Simulation summary

| Formula | Space group | Method | Result |
|---|---|---|---|
| ScTaO4 | No. 119 | AM05 | unit cell volume (Z = 2) 157.8 Å³ |
| Cu2HfSSe2 | No. 12 | DFT (PBEsol) | unit cell volume 467.0 Å³; number of formula units Z 4 |
| EuOs4Sb12 | No. 204 | r²SCAN+rVV10 | unit cell volume 814.0 Å³; number of formula units Z 2; volume per atom 23.94 Å³ |
| RbNCO | No. 160 | DFT-LDA | unit cell volume (hexagonal axes) 248.2 Å³; number of atoms in the cell 12; volume per atom 20.68 Å³ |